Crystal, Symmetry, measured, Method, Result
Rb2K3AgP2, P63/mmc, -, r²SCAN+rVV10 shifted to the HSE06 gap, refractive index in the long-wavelength limit 2.39; ε∞ 5.70; index of refraction n for 589 nm light 3.15; long-wavelength birefringence 0.465; optical anisotropy Δn (589 nm) 1.334; photon energy hν at the 1 per micron onset of direct absorption 1.76 eV
ordered InTe0.5Se0.5, P-6m2, -, r²SCAN+rVV10 shifted to the HSE06 gap, refractive index in the long-wavelength limit 2.95; ε∞ 8.73; index of refraction n for 589 nm light 3.18; long-wavelength birefringence 0.255; optical anisotropy Δn (589 nm) 0.018; photon energy hν at the 1 per micron onset of direct absorption 0.76 eV
RbSnH3, Pnma, -, r²SCAN shifted to the HSE06 gap, refractive index in the long-wavelength limit 1.98; ε∞ 3.91; index of refraction n for 589 nm light 2.12; long-wavelength birefringence 0.082; optical anisotropy Δn (589 nm) 0.146; Abbe number 8.4
KPb2Br5, P21/c, "refractive index = 2.247 (monoclinic, at 630 nm, greatest principal value)", r²SCAN+rVV10 shifted to the HSE06 gap, refractive index in the long-wavelength limit 2.18; ε∞ 4.75; index of refraction n for 589 nm light 2.28; long-wavelength birefringence 0.023; optical anisotropy Δn (589 nm) 0.024; Abbe number 16
Ga2SeS2, Cc, -, r²SCAN shifted to the HSE06 gap, refractive index in the long-wavelength limit 2.44; ε∞ 5.97; index of refraction n for 589 nm light 2.61; long-wavelength birefringence 0.073; optical anisotropy Δn (589 nm) 0.082; photon energy hν at the 1 per micron onset of direct absorption 2.35 eV
Au2Am(SO4)4, C2/m, -, r²SCAN shifted to the HSE06 gap, refractive index in the long-wavelength limit 1.89; ε∞ 3.57; index of refraction n for 589 nm light 2.28; long-wavelength birefringence 0.272; optical anisotropy Δn (589 nm) 0.960; photon energy hν at the 1 per micron onset of direct absorption 1.98 eV
Ca2PbSnCl8, P2/m, -, r²SCAN shifted to the HSE06 gap+SOC, refractive index in the long-wavelength limit 1.90; ε∞ 3.60; index of refraction n for 589 nm light 1.96; long-wavelength birefringence 0.039; optical anisotropy Δn (589 nm) 0.042; Abbe number 20
Na4DyPu3S8, R-3m, -, r²SCAN shifted to the HSE06 gap, refractive index in the long-wavelength limit 2.26; ε∞ 5.13; index of refraction n for 589 nm light 2.47; long-wavelength birefringence 0.254; optical anisotropy Δn (589 nm) 0.411; photon energy hν at the 1 per micron onset of direct absorption 2.32 eV
Mg14ZnVO16, P4/mmm, -, r²SCAN+U shifted to the HSE06 gap, refractive index in the long-wavelength limit 1.75; ε∞ 3.06; index of refraction n for 589 nm light 1.77; long-wavelength birefringence 0.012; optical anisotropy Δn (589 nm) 0.015; Abbe number 54
C13H13BrO3, Cc, -, r²SCAN+rVV10 shifted to the HSE06 gap, refractive index in the long-wavelength limit 1.74; ε∞ 3.02; index of refraction n for 589 nm light 1.77; long-wavelength birefringence 0.071; optical anisotropy Δn (589 nm) 0.078; Abbe number 31
CuMgMn3O8, C2/m, -, r²SCAN+U shifted to the HSE06 gap, refractive index in the long-wavelength limit 2.36; ε∞ 5.59; index of refraction n for 589 nm light 2.60; long-wavelength birefringence 0.189; optical anisotropy Δn (589 nm) 0.350; photon energy hν at the 1 per micron onset of direct absorption 2.50 eV
Eu2SI2, R-3m, -, r²SCAN+rVV10 shifted to the HSE06 gap, refractive index in the long-wavelength limit 2.45; ε∞ 6.01; index of refraction n for 589 nm light 1.97; long-wavelength birefringence 0.353; optical anisotropy Δn (589 nm) 0.463; photon energy hν at the 1 per micron onset of direct absorption 1.78 eV
C18H28CoF6O6, P-1, -, r²SCAN+rVV10 shifted to the HSE06 gap, refractive index in the long-wavelength limit 1.56; ε∞ 2.44; index of refraction n for 589 nm light 1.58; long-wavelength birefringence 0.154; optical anisotropy Δn (589 nm) 0.174; Abbe number 39
CdVO3Cl, Pnma, -, r²SCAN shifted to the HSE06 gap, refractive index in the long-wavelength limit 2.00; ε∞ 4.02; index of refraction n for 589 nm light 2.07; long-wavelength birefringence 0.095; optical anisotropy Δn (589 nm) 0.099; Abbe number 22
SrB2Br8, C2/c, -, r²SCAN+rVV10 shifted to the HSE06 gap, refractive index in the long-wavelength limit 1.82; ε∞ 3.31; index of refraction n for 589 nm light 1.85; long-wavelength birefringence 0.024; optical anisotropy Δn (589 nm) 0.026; Abbe number 37
CuAlIBr3, P1, -, r²SCAN+rVV10 shifted to the HSE06 gap, refractive index in the long-wavelength limit 1.91; ε∞ 3.65; index of refraction n for 589 nm light 1.96; long-wavelength birefringence 0.046; optical anisotropy Δn (589 nm) 0.053; Abbe number 29